DFT results

Calculations on Ba<sub>3</sub>TaO<sub>6</sub> (No. 12) with r²SCAN yield a spin polarisation of the current, negative for the minority spin of -100 %, a lowest plasma frequency of any direction of 0.65 eV, a highest plasma frequency of any direction of 0.97 eV, a resistivity times mean free path of 84.4 10⁻¹⁶ Ω m², a resistivity times mean free path, along the best axis of 59.3 10⁻¹⁶ Ω m² and a resistivity times mean free path, along the worst axis of 110.5 10⁻¹⁶ Ω m².
With r²SCAN+rVV10, we obtain for Ba2SnSbO6 (Fm-3m) a spin polarisation of the current, negative for the minority spin of 0.00 %, a root-mean-square Fermi velocity of 9.45 10⁵ m/s, a lowest plasma frequency of any direction of 3.66 eV, a resistivity times mean free path of 35.5 10⁻¹⁶ Ω m², a resistivity times mean free path, along the best axis of 35.5 10⁻¹⁶ Ω m² and a resistivity times mean free path, along the worst axis of 35.5 10⁻¹⁶ Ω m².
Calculations on Rb<sub>4</sub>KBa (No. 123) with r²SCAN yield a spin polarisation of the current, negative for the minority spin of 0.00 %, a lowest plasma frequency of any direction of 2.73 eV, a highest plasma frequency of any direction of 2.92 eV, a resistivity times mean free path of 36.1 10⁻¹⁶ Ω m², a resistivity times mean free path, along the best axis of 35.5 10⁻¹⁶ Ω m² and a resistivity times mean free path, along the worst axis of 36.3 10⁻¹⁶ Ω m².